Within r2SCAN+rVV10, Bi2SbAsO8 (P-1) is found to have a net spin moment of 0.00 μB/atom.
Within DFT (PBEsol), HfMnAu6 (C2/m) is found to have a speed of sound (longitudinal, polycrystalline) of 3.587 km s⁻¹, a polycrystalline transverse sound velocity of 1.557 km s⁻¹ and a Debye temperature from elastic constants of 203.7 K.
LaAl3SiC4 (Cm) was studied in HSEsol, where its volume equals 12.2 Å³/atom.
Fe3SnGe (R-3m) was studied in DFT (r2SCAN) (remark: metallic, and in good metals electrons carry most of the heat), where its K/G equals 1.84, its longitudinal speed of sound equals 4.55 km s⁻¹, its transverse sound velocity equals 2.55 km s⁻¹, its average elastic wave velocity vm equals 2.84 km s⁻¹, its characteristic Debye temperature Θ equals 341 K and its minimal lattice thermal conductivity (k_min) equals 0.87 W/(m·K).
Within r2SCAN and r2SCAN+rVV10, HfZrSeS5 (Pm) is found to have a high-frequency dielectric constant ε∞ of 7.37, an ε_ion of 3.25, an index of refraction of 2.71, an optical anisotropy Δn of 0.562, a normal-incidence reflectance below the band gap of 0.213 and an electronic polarisability of 27.7 Å³ per formula unit.
La5SiTe4 (I4/m) was studied in r2SCAN+rVV10, where its occupied Te 5s band center relative to the Fermi level equals -12.09 eV, its Te 5p orbital occupancy per atom equals 4.4 and its occupied Te 5p band center relative to the Fermi level equals -3.83 eV.
Within DFT (PBEsol), MoWGe4 (Cmmm) (at 9 GPa) is found to have a min. optical phonon freq. at Γ (imag. as negative) of 129.3 1/cm.
Within r2SCAN+rVV10, Tl3In3SnBr8 (R-3m) is found to have a main component Vzz of the EFG tensor at Sn of 0.038 ×10²¹ V/m² and an EFG asymmetry parameter η at the Sn site of 0.00.